DFT results

We ran PBEsol+SOC on UNiP2 (space group P4/nmm) (+1.5% biaxial strain in the (001) plane, other dimensions held) and found that its density of states within about 0.2 eV of the Fermi energy is 1.364 states/eV per atom, its largest local magnetic moment (spin contribution) is 0.946 μB and its maximum magnitude of the site-projected orbital moment is 1.300 μB.